Computed values

Mg2Rh2Zn3 in C2/m | r2SCAN | states at the Fermi level per eV per atom of its element (Rh 4d) 0.31 | states at the Fermi level per eV per atom of its element (Zn 3d) 0.007
Au2CuGa in #225 | r2SCAN | bulk modulus 143 GPa
InGaSe3 in Cc, bands: hse06, direction: fastest, kelvin: 300, field: 100, length: 50 | ensemble Monte Carlo (on r²SCAN's valleys corrected by HSE06) | maximum drift velocity of electrons 1.43 10⁷ cm/s | field at which electrons reach 90% of their maximum velocity 22 kV/cm | field at the electrons' peak velocity 29 kV/cm | fall of the electrons' velocity between the field of its maximum and twice that field 29 % | drift velocity of electrons at 100 kV/cm 0.80 10⁷ cm/s | mean energy of electrons at 100 kV/cm 0.654 eV
C8H12ClCu in P-1 | r²SCAN+rVV10 | shear modulus 4.8 GPa | Young's modulus 12.4 GPa | Poisson ratio 0.30 | density 1.69 g/cm³ | hydrostatic bulk modulus 10.0 GPa | universal anisotropy index 2.6
C16H12I2 in #166 | r²SCAN+rVV10 | electron effective mass 1.40 m_e
SrAlF5 in #15 | r2SCAN | mean Bader charge (Sr) 1.75 e | mean Bader charge (Al) 2.64 e | mean Bader charge (F) -0.88 e
La2NiPd3Ge4 in P-4m2 | r2SCAN | interband ε2 (3 eV) 8.2 | interband ε2 (5 eV) 7.6
WSi in #129, uniaxial strain ∥ [100]: -1% | r2SCAN | lowest optical phonon at the zone centre (negative if imaginary) 173.8 cm⁻¹